Calculated properties

According to r2SCAN+rVV10, Pm-3m Fe4N(111) on Fm-3m K2S(111) (remark: this method failed a lab check: work of separation) has a separation work of 0.60 J/m2.

According to DFT-r2SCAN, Zr₁₂Au₄C₉Bi₆ (C2/m) has a volume of 18.7 Å^3/atom.

At the DFT-r2SCAN level, a neutral In vacancy in chalcopyrite InGaP2 (I-42d) (In-rich) shows a formation energy without structural relaxation of 4.71 eV.

At the r2SCAN+rVV10 level, NaNbOCl4 (C2) shows an energy above the convex hull of 18 meV/atom, a cohesive energy of 4.29 eV/atom and a calculated density of 2.87 g cm⁻³.